| Formula | Space group | Method | Result |
|---|---|---|---|
| ScRuAuZn | Pmmm | r2SCAN meta-GGA | Sc 3d partial density of states at the Fermi level per eV per Sc atom 0.19; Ru 4d partial density of states at the Fermi level per eV per Ru atom 0.31; Au 5d partial density of states at the Fermi level per eV per Au atom 0.029; Zn 3d partial density of states at the Fermi level per eV per Zn atom 0.006 |
| Sr-Mg-In compound Sr<sub>3</sub>Mg<sub>4</sub>In<sub>4</sub> | Immm, #71 | r2SCAN meta-GGA | Sr 4d partial density of states at the Fermi level per eV per Sr atom 0.63; In 5s partial density of states at the Fermi level per eV per In atom 0.018; In 5p partial density of states at the Fermi level per eV per In atom 0.94 |
| LaTe (lanthanum telluride) | P6<sub>3</sub>/mmc, #194 | r2SCAN+rVV10 | La 5d partial density of states at the Fermi level per eV per La atom 0.34; La 4f partial density of states at the Fermi level per eV per La atom 0.061; Te 5s partial density of states at the Fermi level per eV per Te atom 0.001; Te 5p partial density of states at the Fermi level per eV per Te atom 0.026 |
| Zr<sub>2</sub>Pd<sub>9</sub>Sb (zirconium palladium antimonide) | P4/mmm, #123 | r2SCAN meta-GGA | Zr 4d partial density of states at the Fermi level per eV per Zr atom 0.27; Pd 4d partial density of states at the Fermi level per eV per Pd atom 0.17; Sb 5s partial density of states at the Fermi level per eV per Sb atom 0.024; Sb 5p partial density of states at the Fermi level per eV per Sb atom 1.05 |
| B20 CoGe | P2<sub>1</sub>3, #198 | r2SCAN meta-GGA | Co 3d partial density of states at the Fermi level per eV per Co atom 0.43; Ge 4s partial density of states at the Fermi level per eV per Ge atom 0.013; Ge 4p partial density of states at the Fermi level per eV per Ge atom 0.048 |
| Sr-Pt-Ga-Sn compound Sr<sub>2</sub>Pt<sub>3</sub>Ga<sub>4</sub>Sn | P-4m2, #115 | r2SCAN meta-GGA | Sr 4d partial density of states at the Fermi level per eV per Sr atom 0.46; Pt 5d partial density of states at the Fermi level per eV per Pt atom 0.29; Ga 4s partial density of states at the Fermi level per eV per Ga atom 0.057; Ga 4p partial density of states at the Fermi level per eV per Ga atom 0.49; Sn 5s partial density of states at the Fermi level per eV per Sn atom 0.052; Sn 5p partial density of states at the Fermi level per eV per Sn atom 0.24 |
| KHgPd2F8 | P-1 | r2SCAN meta-GGA | Hg 5d partial density of states at the Fermi level per eV per Hg atom 0.005; Pd 4d partial density of states at the Fermi level per eV per Pd atom 0.82; F 2p partial density of states at the Fermi level per eV per F atom 0.054 |
| Ti-Nb-Rh-Ir compound TiNbRhIr | I-4m2, #119 | r2SCAN meta-GGA | Ti 3d partial density of states at the Fermi level per eV per Ti atom 1.31; Nb 4d partial density of states at the Fermi level per eV per Nb atom 1.01; Rh 4d partial density of states at the Fermi level per eV per Rh atom 0.56; Ir 5d partial density of states at the Fermi level per eV per Ir atom 0.34 |
| La-Pt-In compound La<sub>5</sub>PtIn<sub>2</sub> | Pbam, #55 | r2SCAN meta-GGA | La 5d partial density of states at the Fermi level per eV per La atom 1.06; La 4f partial density of states at the Fermi level per eV per La atom 0.11; Pt 5d partial density of states at the Fermi level per eV per Pt atom 0.15; In 5s partial density of states at the Fermi level per eV per In atom 0.025; In 5p partial density of states at the Fermi level per eV per In atom 0.75 |
| Ta-W compound Ta<sub>3</sub>W | P2/m, #10 | r2SCAN meta-GGA | Ta 5d partial density of states at the Fermi level per eV per Ta atom 0.90; W 5d partial density of states at the Fermi level per eV per W atom 0.57 |
| Ni-Cu-Au-Zn compound Ni<sub>2</sub>CuAuZn<sub>4</sub> | R-3m, #166 | r2SCAN meta-GGA | Ni 3d partial density of states at the Fermi level per eV per Ni atom 0.63; Cu 3d partial density of states at the Fermi level per eV per Cu atom 0.080; Au 5d partial density of states at the Fermi level per eV per Au atom 0.073; Zn 3d partial density of states at the Fermi level per eV per Zn atom 0.008 |
| AuGa2Se4 | P-42m | r2SCAN+rVV10 | Au 5d partial density of states at the Fermi level per eV per Au atom 0.58; Ga 4s partial density of states at the Fermi level per eV per Ga atom 0.009; Ga 4p partial density of states at the Fermi level per eV per Ga atom 0.045; Se 4p partial density of states at the Fermi level per eV per Se atom 0.66 |
| Zr<sub>3</sub>PdPt<sub>2</sub>Ga<sub>2</sub>Al | Amm2, #38 | r2SCAN meta-GGA | Zr 4d partial density of states at the Fermi level per eV per Zr atom 0.38; Pd 4d partial density of states at the Fermi level per eV per Pd atom 0.068; Pt 5d partial density of states at the Fermi level per eV per Pt atom 0.13; Ga 4s partial density of states at the Fermi level per eV per Ga atom 0.015; Ga 4p partial density of states at the Fermi level per eV per Ga atom 0.12; Al 3p partial density of states at the Fermi level per eV per Al atom 0.098 |
| Pd<sub>3</sub>Sb<sub>2</sub>S<sub>2</sub> | I2<sub>1</sub>3, #199 | r2SCAN meta-GGA | Pd 4d partial density of states at the Fermi level per eV per Pd atom 0.14; Sb 5s partial density of states at the Fermi level per eV per Sb atom 0.044; Sb 5p partial density of states at the Fermi level per eV per Sb atom 0.34; S 3p partial density of states at the Fermi level per eV per S atom 0.17 |
| Nb-Mn-Ru compound Nb<sub>2</sub>Mn<sub>3</sub>Ru | P6<sub>3</sub>/mmc, #194 | r2SCAN meta-GGA | Nb 4d partial density of states at the Fermi level per eV per Nb atom 1.04; Mn 3d partial density of states at the Fermi level per eV per Mn atom 0.53; Ru 4d partial density of states at the Fermi level per eV per Ru atom 0.50 |
| Ca-Zn-In compound Ca<sub>2</sub>ZnIn<sub>8</sub> | P4/mmm, #123 | r2SCAN meta-GGA | Ca 3d partial density of states at the Fermi level per eV per Ca atom 0.38; Zn 3d partial density of states at the Fermi level per eV per Zn atom 0.015; In 5s partial density of states at the Fermi level per eV per In atom 0.11; In 5p partial density of states at the Fermi level per eV per In atom 0.34 |
| Cu-Zn-Al compound Cu<sub>7</sub>Zn<sub>2</sub>Al<sub>2</sub> | Imm2, #44 | r2SCAN meta-GGA | Cu 3d partial density of states at the Fermi level per eV per Cu atom 0.087; Zn 3d partial density of states at the Fermi level per eV per Zn atom 0.009; Al 3p partial density of states at the Fermi level per eV per Al atom 0.48 |
| La-Ag-In compound La<sub>2</sub>AgIn<sub>2</sub> | C2/m, #12 | r2SCAN meta-GGA | La 5d partial density of states at the Fermi level per eV per La atom 0.93; La 4f partial density of states at the Fermi level per eV per La atom 0.10; Ag 4d partial density of states at the Fermi level per eV per Ag atom 0.065; In 5s partial density of states at the Fermi level per eV per In atom 0.020; In 5p partial density of states at the Fermi level per eV per In atom 0.69 |
| Zr<sub>6</sub>CuSe<sub>2</sub> (zirconium copper selenide) | P-62m, #189 | r2SCAN meta-GGA | Zr 4d partial density of states at the Fermi level per eV per Zr atom 0.57; Cu 3d partial density of states at the Fermi level per eV per Cu atom 0.22; Se 4p partial density of states at the Fermi level per eV per Se atom 0.039 |
| Ti-Pd-Au compound TiPd<sub>6</sub>Au<sub>2</sub> | C2/m, #12 | r2SCAN meta-GGA | Ti 3d partial density of states at the Fermi level per eV per Ti atom 0.75; Pd 4d partial density of states at the Fermi level per eV per Pd atom 0.33; Au 5d partial density of states at the Fermi level per eV per Au atom 0.089 |
| LiMgPdSn-type MnCoNiAl | - | r2SCAN meta-GGA | Mn 3d partial density of states at the Fermi level per eV per Mn atom 0.19; Co 3d partial density of states at the Fermi level per eV per Co atom 0.17; Ni 3d partial density of states at the Fermi level per eV per Ni atom 0.10; Al 3p partial density of states at the Fermi level per eV per Al atom 0.19 |
| Ag<sub>5</sub>Cl<sub>2</sub>F<sub>5</sub> | P-1, #2 | r2SCAN meta-GGA | Ag 4d partial density of states at the Fermi level per eV per Ag atom 0.22; Cl 3p partial density of states at the Fermi level per eV per Cl atom 0.21; F 2p partial density of states at the Fermi level per eV per F atom 0.086 |
| tetragonal Co2Si2Tm | I4/mmm, No. 139 | r2SCAN meta-GGA | Tm 5d partial density of states at the Fermi level per eV per Tm atom 0.41; Co 3d partial density of states at the Fermi level per eV per Co atom 0.54; Si 3p partial density of states at the Fermi level per eV per Si atom 0.16 |
| La-Sc-Pd-Al compound La<sub>2</sub>ScPd<sub>4</sub>Al<sub>3</sub> | P-4m2, #115 | r2SCAN meta-GGA | La 5d partial density of states at the Fermi level per eV per La atom 0.96; La 4f partial density of states at the Fermi level per eV per La atom 0.091; Sc 3d partial density of states at the Fermi level per eV per Sc atom 0.83; Pd 4d partial density of states at the Fermi level per eV per Pd atom 0.20; Al 3p partial density of states at the Fermi level per eV per Al atom 0.69 |